r2SCAN+rVV10 gives monoclinic Hg₈Mo₃O₁₃ [P2/c, monoclinic] a unit cell volume of 808.3 Å³ and a number of formula units Z of 2.
PBE predicts that rhombohedral La₂PbSnO₆ [R3̄, rhombohedral] has a unit cell volume (hexagonal axes) of 497.1 Å³, a number of formula units Z of 3 and a volume per atom of 16.57 Å³.
LDA gives NaZnBiSb [I4/mmm] (remark: doubtful: it relaxed to a cell whose proportions differ from the given one's by over 8%) a unit cell volume (16 atoms) of 389.5 Å³.
LDA gives trigonal RbSrBiBr₆ [P312, trigonal] a unit cell volume (9 atoms) of 332.8 Å³ and a volume per atom of 36.98 Å³.
revTPSS predicts that monoclinic In₂Ti₅O₁₂ [C2/m, monoclinic] has a unit cell volume of 946.2 Å³ and a number of formula units Z of 4.
r2SCAN predicts that CaYSi2 [Amm2] has a unit cell volume (Z = 2) of 179.9 Å³.
r2SCAN+rVV10 predicts that monoclinic LiPb₂InSe₄ [C2/m, monoclinic] has a unit cell volume (16 atoms) of 405.0 Å³ and a volume per atom of 25.31 Å³.
r2SCAN predicts that rhombohedral Y₂MgP₂Br₂ [R3m, rhombohedral] has a unit cell volume (hexagonal axes, 42 atoms) of 1206 Å³.
PET-OMAD-S (machine-learned potential) gives orthorhombic Ca₂GaGe [Amm2, orthorhombic] a unit cell volume (8 atoms) of 197.3 Å³.
r2SCAN gives orthorhombic Y₃ScS₄ [Cmmm, orthorhombic] a unit cell volume (Z = 2) of 324.5 Å³ and a volume per atom of 20.28 Å³.
PBE gives Co3AuN [Pm-3m] a unit cell volume (Z = 1) of 56.35 Å³.
r2SCAN predicts that tetragonal WRu₂Si [P4/mmm, tetragonal] has a unit cell volume (4 atoms) of 54.04 Å³ and a volume per atom of 13.51 Å³.
r2SCAN+D3(BJ) gives orthorhombic C₃H₅P₃O₈ [Cmc2₁, orthorhombic] a unit cell volume of 750.1 Å³, a number of atoms in the cell of 76 and a volume per atom of 9.869 Å³.
rVV10 gives CO2-III [Cmce] (remark: doubtful: two programs disagree under rVV10) a unit cell volume (12 atoms) of 167.8 Å³ and a volume per atom of 13.99 Å³.
LDA gives trigonal GeBi₃SbTe₇ [P3m1, trigonal] a unit cell volume of 376.8 Å³ and a number of atoms in the cell of 12.
r2SCAN predicts that orthorhombic Na₄Al₃Si₃O₁₂(OCN) [Ccc2, orthorhombic] has a unit cell volume (100 atoms) of 1438 Å³.
r2SCAN predicts that HfZrTaNb2N5 [Imm2] has a unit cell volume of 223.0 Å³ and a number of atoms in the cell of 20.
r2SCAN gives hexagonal ZrNiBe [P6₃/mmc, hexagonal] a unit cell volume (6 atoms) of 83.58 Å³ and a volume per atom of 13.93 Å³.
HSE06 predicts that monoclinic YCuGeS₃ [P2₁/m, monoclinic] has a unit cell volume of 254.8 Å³, a number of formula units Z of 2 and a volume per atom of 21.24 Å³.
MACE-MPA-0+D3(BJ) (machine-learned potential) predicts that monoclinic Hg₂MgZn₃S₄Se₂ [Pm, monoclinic] has a unit cell volume of 275.9 Å³, a number of formula units Z of 1 and a volume per atom of 22.99 Å³.
PBEsol predicts that Sc2In3Ga3N8 [P3m1] has a unit cell volume of 217.5 Å³ and a number of formula units Z of 1.
PBEsol predicts that triclinic Zn₆Se₃Te₂S [P1, triclinic] has a unit cell volume (12 atoms) of 255.2 Å³.
PBEsol predicts that monoclinic CaPb₄Te₂Se₃ [Cm, monoclinic] has a unit cell volume of 600.3 Å³ and a number of atoms in the cell of 20.
r2SCAN predicts that tetragonal Nb₄Rh₅As₅ [I4̄, tetragonal] has a unit cell volume of 516.6 Å³ and a number of formula units Z of 2.